Computed values

Formula & Space group & System & Functional & Remark & Energy relative to the parallel start [meV per Co atom] \\
\hline
Rh2CoBi & I4/mmm, tetragonal & spins up-up-down & HSE12s & doubtful & 41.69 \\